DFT results

Q: What does r2SCAN+rVV10 give for the AgMg (110)/TiN (110) interface?
A: The interfacial work of separation is 2.58 J/m², the W_adh (upper limit 2 × metal surface energy) is 2.18 J/m², the equilibrium contact angle is 0 ° and the interfacial distance is 1.94 Å.

Q: What does r2SCAN+rVV10 give for cubic Ag (100)/orthorhombic SrSnO3 (010) (remark: this method failed a lab check: work of separation)?
A: The interfacial work of separation is 1.28 J/m².